## Ru2HfSi [Fm-3m], Al on Si's site
HSE06 results
(0/−) thermodynamic transition level above the valence band edge: 0.00 eV
(0/−) thermodynamic transition level below the conduction band edge: 0.84 eV